DFT results

According to r2SCAN, La3Cu4Ag2 [C2/m] has a small-sphere absorption in water over the 400–700 nm range of 29 μm²/μm³ and a small-sphere absorption in water over the 700–1350 nm range of 3.2 μm²/μm³.
According to r2SCAN, the (100) surface plane of orthorhombic LaPdAl2 [Cmcm] (terminated by LaPdAl2 over LaPdAl2) has a workfunction of 4.00 eV.
According to PBE0, BaAgAuSnSe4 [C2] has a calculated E_g of 1.92 eV.
According to r2SCAN with HSE06 band edges, Se on Br's site in K2(OH)Br [P21/m] (in the growth that favours it most) has a defect formation energy at the valence band maximum (q = +3) of -1.76 eV, a defect formation energy at the valence band maximum (q = +2) of -1.31 eV, a defect formation energy at the valence band maximum (q = +1) of 0.03 eV, a defect formation energy at the valence band maximum (q = 0) of 0.98 eV and a defect formation energy at the valence band maximum (q = -1) of 3.43 eV.
According to r2SCAN+rVV10, C10H24AlN3 [P-1] has an average net Bader charge per N atom of -1.15 e, an average net Bader charge per H atom of 0.00 e, an average net Bader charge per Al atom of 2.37 e and an average net Bader charge per C atom of 0.10 e.
At the r2SCAN level, rhombohedral Mg2ScNbO6 [R3] (T = 600 K) shows a median free path ℓ of the phonons that carry heat of 20 nm, a median group velocity of heat-carrying phonons of 4.3 km s⁻¹ and a median lifetime of the phonons responsible for heat conduction of 3.8 ps.
According to r2SCAN, rhombohedral Tl2PbCr2O8 [R-3m] has an energy above hull (E_hull) of 0.0 meV per atom, a crystal binding energy relative to isolated atoms of 4.47 eV/atom, a mass per unit volume of 6.80 g/cc and a formation enthalpy with spin-orbit coupling of -1.593 eV/atom.
At the r2SCAN level, tetragonal WZr4TiN6 [P4mm] shows an average volume per atom of 11.3 A^3/atom.